- amorphous Al60Hf40 oxide: r²SCAN+rVV10 (remark: a learned potential made the glass) density 6.22 g/cm³
- PbFCl-type ZrOS: r²SCAN density 5.60 g/cm³, energy above competing phases 29 meV/atom, cohesive energy 6.60 eV/atom [experiment: ZrOS (cubic, P213): density = 4.87 g/cm³]
- KGeO2H in Cmcm, no. 63: PBEsol density 2.105 g/cm³, mean distance to the nearest neighbour 1.818 Å, lattice constant a 6.640 Å, lattice constant b 9.144 Å, lattice constant c 7.521 Å, mean distance from the Ge site to its 3 nearest neighbours 1.638 Å
- thortveitite-type Sc2Ge2O7 in C2/m, no. 12: r²SCAN density 4.20 g/cm³, cohesive energy 6.01 eV/atom